MS2 predicts that Pb$_3$GeO$_8$ (R$\bar{3}$) has a unit cell volume (hexagonal axes, Z = 3) of 426.3 Å³.